With r²SCAN-L, we obtain for MgCdHg2Te4 in P3m1 a cell volume V of 283.3 Å³ and a number of formula units Z of 1. With PBEsol+D3, we obtain for KRbTl2O2 in Cm a cell volume of 284.6 Å³ and a number of formula units Z of 2. With r2SCAN, we obtain for KNaTi2Te4 in P-3m1 a volume of the conventional unit cell of 230.4 Å³ and a number of formula units Z of 1. With r2SCAN, we obtain for Li2PbPuSe4 in P2/m a unit cell volume of 197.1 Å³ and a number of atoms in the cell of 8.